Within r²SCAN, BaPbSn2O6 in P4/mmm is found to have a unit cell volume of 138.2 Å³ and a number of formula units Z of 1.
Sc6MnP2 in P-62m was studied in r²SCAN, where its unit cell volume equals 176.1 Å³ and its number of atoms in the cell equals 9.
tetragonal WTaCN in #123 was studied in PET-OMat-S (machine-learned potential), where its unit cell volume equals 42.96 Å³ and its number of atoms in the cell equals 4.
hexagonal Cu4ScLa in #191 was studied in r2SCAN+rVV10, where its unit cell volume (Z = 1) equals 106.4 Å³ and its volume per atom equals 17.74 Å³.
orthorhombic Cu6Ag in #71 was studied in PET-OMAD-S (machine-learned potential), where its unit cell volume (Z = 2) equals 169.9 Å³.
Within PET-OMAD-S (machine-learned potential), NiAs-type magnesium sulfide is found to have a unit cell volume of 70.00 Å³ and a number of atoms in the cell of 4.
cubic strontium lutetium oxide in #227 was studied in HSE06, where its unit cell volume (56 atoms) equals 892.1 Å³ and its volume per atom equals 15.93 Å³.
tetragonal LaLiRb2I6 in #87 was studied in r2SCAN+rVV10, where its unit cell volume (Z = 2) equals 846.4 Å³.
tetragonal GaInBN3 in #107 was studied in SevenNet-0 (machine-learned potential), where its unit cell volume (12 atoms) equals 124.6 Å³.
Within r²SCAN, LiPaPd6 in P4/mmm is found to have a unit cell volume of 127.8 Å³ and a number of atoms in the cell of 8.
Within r2SCAN+U+rVV10, monoclinic V5LiCl12 in #12 is found to have a unit cell volume (Z = 2) of 768.2 Å³.
Within HSE12s, hexagonal RhMnP in #189 (remark: doubtful) is found to have a unit cell volume (9 atoms) of 126.9 Å³ and a volume per atom of 14.10 Å³.
Within B1WC, Sc2Te3 in R-3c is found to have a unit cell volume (hexagonal axes) of 878.2 Å³ and a number of atoms in the cell of 30.
hexagonal Co6MgSi6 in #191 was studied in PET-OMat-S (machine-learned potential), where its unit cell volume (13 atoms) equals 154.9 Å³ and its volume per atom equals 11.92 Å³.
tetragonal Al2BaTe4 in #125 was studied in PBEsol, where its unit cell volume (Z = 2) equals 474.8 Å³.
Within LDA+U, tetragonal GaAg2SrGe in #107 is found to have a unit cell volume (10 atoms) of 202.5 Å³ and a volume per atom of 20.25 Å³.
Within r2SCAN+rVV10, monoclinic Pt2MnSe6 in #12 is found to have a unit cell volume (Z = 2) of 403.7 Å³.
tetragonal AlMn4Si3N8 in #81 was studied in r²SCAN, where its unit cell volume equals 170.1 Å³ and its number of formula units Z equals 1.
PdCd in Pnma was studied in PBEsol, where its unit cell volume (Z = 4) equals 132.5 Å³.
monoclinic Cu5S in #12 was studied in PBEsol, where its unit cell volume equals 142.3 Å³ and its number of formula units Z equals 2.
Ag2HgSiSe2S2 in Pmn21 was studied in r2SCAN+rVV10, where its unit cell volume equals 377.0 Å³ and its number of atoms in the cell equals 16.
Within PBE+D3(BJ), rhombohedral Hg5Se2Te3 in #160 is found to have a unit cell volume (hexagonal axes) of 985.4 Å³ and a number of formula units Z of 3.
Tl3Tm2BiTe6 in C2/m was studied in r2SCAN+rVV10, where its unit cell volume equals 812.6 Å³ and its number of atoms in the cell equals 24.
monoclinic Si5GeP8 in #6 was studied in PET-OMat-S (machine-learned potential), where its unit cell volume equals 289.1 Å³ and its number of formula units Z equals 1.
Within r2SCAN+rVV10, Li4PrZnSb3 in R3m is found to have a unit cell volume (hexagonal axes, 27 atoms) of 609.9 Å³ and a volume per atom of 22.59 Å³.
Within r2SCAN+rVV10+SOC, rhombohedral TiLi2I6 in #148 is found to have a unit cell volume (hexagonal axes) of 872.5 Å³ and a number of atoms in the cell of 27.
rhombohedral Sn2LiAs2 in #166 was studied in HSEsol, where its unit cell volume (hexagonal axes) equals 344.5 Å³ and its number of formula units Z equals 3.
Within vdW-DF3-opt2, ε-indium monoselenide in #187 is found to have a unit cell volume of 236.9 Å³, a number of atoms in the cell of 8 and a volume per atom of 29.61 Å³.
Within PBEsol, Na2CN2 in C2/m is found to have a unit cell volume of 128.3 Å³ and a number of formula units Z of 2.
Within r²SCAN, Mn7Co11C2 in P42/m is found to have a unit cell volume (40 atoms) of 452.4 Å³ and a volume per atom of 11.31 Å³.
orthorhombic silver selenide in #63 was studied in HSE06, where its unit cell volume (12 atoms) equals 293.9 Å³.
monoclinic ZnIr2Rh in #12 was studied in r²SCAN, where its unit cell volume equals 111.2 Å³ and its number of atoms in the cell equals 8.